Computed values

When Hf1 Se8 Sn3 (P-3m1, trigonal) is calculated with DFT-LDA, the unit-cell volume (Z = 1) is 293.4 Å³ and the volume per atom is 24.45 Å³.